Hf$_{2}$TaFe$_{3}$ in P4/mmm by r2SCAN → theoretical band gap with spin-orbit coupling 0.00 eV